DFT results

## tetragonal BiNa in P4/mmm
DFT (r2SCAN) results
unit cell volume: 56.45 Å³
number of atoms in the cell: 2
volume per atom: 28.23 Å³

## hexagonal C2NbSi in P6_3mc
DFT (LDA) results
unit cell volume (Z = 2): 94.93 Å³

## trigonal AuBiCuSn in P3m1
PET-OMat-S (machine-learned potential) results
volume of the conventional unit cell (4 atoms): 91.71 Å³

## monoclinic ClLaS in P2_1/c
r²SCAN+rVV10 results
unit-cell volume (Z = 4): 342.2 Å³
volume per atom: 28.52 Å³

## tetragonal F2O2Pb2Pt in I4/mmm
SevenNet-l3i5 (machine-learned potential) results
unit cell volume (Z = 2): 233.3 Å³

## hexagonal F3Ta in P-62m
r²SCAN+rVV10 results
unit cell volume (8 atoms): 110.8 Å³

## monoclinic Ga2InP3 in Cm
DFT-PBE results
volume of the conventional unit cell (24 atoms): 543.9 Å³

## tetragonal AsMn3N in I4/mcm
DFT (r2SCAN) results
volume of the unit cell: 274.2 Å³
number of atoms in the cell: 20

## monoclinic FeNbTi2V2 in C2/m
DFT (r2SCAN) results
volume of the conventional unit cell: 180.0 Å³
number of formula units Z: 2

## orthorhombic Cs2HfO3 in Cmcm
r²SCAN+D3(BJ) results
cell volume (Z = 4): 509.2 Å³

## ZrTa2SiC4 in P3m1
PET-MAD-S 1.6 (machine-learned potential) results
unit cell volume: 109.7 Å³
number of atoms in the cell: 8

## rhombohedral O12ReSc6 in R-3
r²SCAN+rVV10 results
unit cell volume (hexagonal axes): 639.5 Å³
number of atoms in the cell: 57
volume per atom: 11.22 Å³

## tetragonal LaRuSi in P4/nmm
DFT (r2SCAN) results
cell volume (Z = 2): 129.7 Å³

## cubic ordered Ti0.5Hf0.5Zn2 in F-43m
hybrid DFT (HSE06) results
volume of the unit cell: 381.7 Å³
number of atoms in the cell: 24

## orthorhombic BaLa2O5Zn in Immm
OFR2 results
cell volume V (18 atoms): 276.6 Å³

## Mg3Ag12Zn in P4/mmm
DFT (r2SCAN) results
unit cell volume: 275.7 Å³
number of formula units Z: 1